{"compound": "Ruddlesden–Popper Ho2Ti2O5S2", "method": "DFT-r2SCAN", "E_f [eV atom⁻¹]": -3.22}